r²SCAN+D3(BJ) predicts that SbSe2 [Pa-3] has a conventional cell volume of 313.5 Å³, a number of formula units Z of 4 and a volume per atom of 26.12 Å³.